{"compound": "β-SrCN2", "space_group": "R-3m", "method": "r2SCANh", "unit cell volume (hexagonal axes) [Å³]": 205.8, "number of atoms in the cell": 12}
{"compound": "TaHf4C2N3", "space_group": "R-3m", "method": "PET-OMAD-S (machine-learned potential)", "unit cell volume (hexagonal axes) [Å³]": 343.4, "number of formula units Z": 3}
{"compound": "ScPdGa5", "space_group": "P4/mmm", "method": "PBEsol", "unit cell volume (7 atoms) [Å³]": 118.4, "volume per atom [Å³]": 16.91}
{"compound": "InS", "space_group": "I4/mcm", "method": "PBEsol", "unit cell volume [Å³]": 386.5, "number of formula units Z": 8, "volume per atom [Å³]": 24.16}